At the DFT (r2SCAN) level, ScRh2Ga3 [Cmcm] shows a colour parameter L* of 77, a redness (a*) of 2, a CIE b* of 8 and a C*ab of 8.

At the DFT (r2SCAN) level, SrTi(PO4)2 [C2/c] (at 600 K) shows a median mean free path of heat-carrying phonons of 3.8 nm, a median group speed of heat-conducting phonon modes of 2.8 km s⁻¹ and a median phonon lifetime (heat-carrying modes) of 1.5 ps.

According to rVV10, Pt substituting for Te (Pt_Te) (3-fold site) in β-arsenic tritelluride (site fraction 1/21) has a calculated energy gap between occupied and unoccupied states of 0.154 eV.

At the DFT (r2SCAN) level, hexagonal EuHgSn [P63mc] shows a bulk modulus B of 48 GPa.

At the r2SCAN with spin–orbit coupling level, rhombohedral YZr3Fe8 [R3m] shows a magneto-crystalline anisotropy energy density K_MCA of 0.029 MJ/m³, a magnetocrystalline anisotropy (MCA) of 0.0042 meV per magnetic atom, an anisotropy field Ba of 0.083 T, a κ (magnetic hardness) of 0.22, an upper bound on (BH)_max of 53 kJ/m³ and a net spin magnetization of 0.89 T.

According to DFT (r2SCAN), MnNi2PtN [P4/mmm] has a saturation magnetization of 0.13 T and a spin polarization at the Fermi level of -27 %.

According to hybrid DFT (HSE06), a Hf–vacancy defect pair (Hf_Zr–V_O) in m-zirconium dioxide has a defect magnetic moment μ in the q = +2 state of 0 μB, a defect magnetic moment μ in the q = +1 state of 1 μB, a defect magnetic moment μ in the q = 0 state of 0 μB and a defect magnetic moment μ in the q = -1 state of 1 μB.

According to DFT (r2SCAN), rhombohedral ScZrZn17 [R3m] has a Bader volume averaged over Sc sites of 12.8 Å3, a Bader volume averaged over Zr sites of 16.7 Å3 and a Bader volume averaged over Zn sites of 14.8 Å3.

According to r2SCAN+rVV10, trigonal Cs2NaRuCl6 [P-3m1] has a Vzz(Cs) of 4.39 ×10²¹ V/m², an asymmetry parameter η of the Cs EFG tensor of 0.35, a magnitude of e²qQ/h at the Cs site of 0.364 MHz, a highest zero-field quadrupole resonance frequency of the Cs nuclei of 0.077 MHz, a Vzz(Na) of -0.46 ×10²¹ V/m² and an asymmetry parameter η of the Na EFG tensor of 0.09.

According to DFT (r2SCAN), orthorhombic FeRhPd2 [Pmmn] has a mean atomic volume of 14 Å³ per atom.

According to DFT (r2SCAN), rhombohedral La3Ni7Ru2 [R-3m] has a Bader partial charge averaged over La sites of 1.23 e, a Bader partial charge averaged over Ni sites of -0.42 e and a Bader partial charge averaged over Ru sites of -0.37 e.

According to r2SCAN with HSE06 band edges, Si substituting for As (Si_As) in orthorhombic zinc monoarsenide (defect formation energy minimized over growth conditions) has a charge-state 0 formation energy (EF at the VB maximum) of 1.43 eV and a charge-state -1 formation energy (EF at the VB maximum) of 1.43 eV.

At the DFT (r2SCAN) level, orthorhombic Nb3CuB3 [Cmcm] shows a bulk modulus B of 253 GPa.

According to DFT (r2SCAN), monoclinic Ba2GaSi [P21/m] has a Vzz(Ga) of 3.64 ×10²¹ V/m², an asymmetry parameter η of the Ga EFG tensor of 0.83, a magnitude of e²qQ/h at the Ga site of 15.1 MHz, a highest zero-field quadrupole resonance frequency of the Ga nuclei of 8.35 MHz, a Vzz(Si) of -1.59 ×10²¹ V/m² and an asymmetry parameter η of the Si EFG tensor of 0.86.

At the DFT (r2SCAN) level, tetragonal Ba2AuIn [P4/mmm] shows a Bader volume averaged over Ba sites of 29.3 Å3, a Bader volume averaged over Au sites of 37.2 Å3 and a Bader volume averaged over In sites of 44.5 Å3.

According to DFT (r2SCAN), hexagonal EuPd3Al2 [P6/mmm] has a saturation magnetization of 0.76 T and a spin polarization at the Fermi level of 54 %.

According to r2SCAN with spin–orbit coupling, orthorhombic La4NiO8 [Cmmm] has a valence-band spin splitting of 0.00 meV, a VB spin-splitting coefficient α of 0.00 eV Å, a conduction band spin-splitting energy of 0.00 meV and a conduction-band spin-splitting coefficient α of 0.00 eV Å.

According to r2SCAN+rVV10, orthorhombic Fe2Se [Cmcm] has a N(EF) of 0.47 per eV per atom.

According to TM, a (11-20) slab of trigonal MoCoNi [P3m1] (5.2 Å thin film) has an E_vac − EF of 4.3 eV.

At the DFT (r2SCAN) level, orthorhombic Ti5Ge2Si2 [Cmce] shows a formation enthalpy of -0.8 eV per atom.

According to r2SCAN+rVV10, monoclinic CH6MnN10 [P21/c] has a hole effective mass at 5° from the c axis of 2.2 mₑ, a m* of holes at 5° from the normal to (100) of 16 mₑ and a hole effective mass along b of 29 mₑ.

According to r2SCAN+rVV10, the P4/mmm iron platinum (100)/P63/mmc copper aluminum oxide (10-10) interface has a shortest interatomic distance across the interface of 2.26 Å and a potential step due to the interface dipole of -0.28 eV.

At the r2SCAN+rVV10 level, orthorhombic Cs5As2Br2 [Cmce] shows a magnitude of e²qQ/h at the Br site of 13.4 MHz and a highest zero-field quadrupole resonance frequency of the Br nuclei of 6.72 MHz.

At the r2SCAN+rVV10 level, Rb4CeNp3S8 [R-3m] shows a me* of 0.56 mₑ.

At the hybrid DFT (HSE06) level, TlCuNpSe3 [Cmcm] shows a calculated band gap Eg of 1.4 eV.

At the DFT (r2SCAN) level, rhombohedral Co3CuAl3 [R3m] (+3% [0001] uniaxial strain) shows a magnetic moment of 0.7 μB per atom.

At the r2SCAN with HSE06 band edges level, N on O's site in orthorhombic SrSnO3 [Pnma] (site 8d at 0.22 0.54 0.72, in the growth that favours it most) shows a charge-state +1 formation energy (EF at the VB maximum) of 1.59 eV, a charge-state 0 formation energy (EF at the VB maximum) of 2.96 eV and a charge-state -1 formation energy (EF at the VB maximum) of 5.39 eV.

According to DFT-LDA, a (10-10) slab of hexagonal Mg3Ir2RhGa3 [P-62m] (6.3 Å thin film) has an electronic density of states near the Fermi level (within about 0.2 eV) of 0.391 states/eV per atom.

At the DFT (r2SCAN) level, monoclinic Ni2Cu4SnSb7 [Pm] (remark: doubtful: it includes the strain energy of another functional's geometry) shows a formation enthalpy of 0.0 eV per atom.

At the DFT (r2SCAN) level, tetragonal Mg2Pt9Ru [P4/mmm] shows an electronic density of states near the Fermi level (within about 0.4 eV) of 0.919 states/eV per atom, a shear modulus (VRH average) of 93.58 GPa, an E_Hill of 247.1 GPa, a C11 of 327.3 GPa, a C12 of 182.1 GPa and a C13 of 180.3 GPa.

At the DFT (r2SCAN) level, monoclinic La11Fe4Ge6 [C2/m] shows a formation enthalpy of -0.6 eV per atom.

At the r2SCAN+rVV10 with HSE06 band edges level, P substituting for W (P_W) in 2H-tungsten diselenide [P63/mmc] (remark: further charges may be stable) shows a zero-phonon transition energy for electron capture by the q = 0 defect of 0.99 eV, a Franck–Condon relaxation energy on electron trapping by the 0 charge state of 0.04 eV, an Eem (radiative e⁻ capture, initial charge 0) of 0.95 eV and a photoluminescence linewidth at 300 K for recombination of a conduction-band electron with the defect in charge state 0 of 0.11 eV.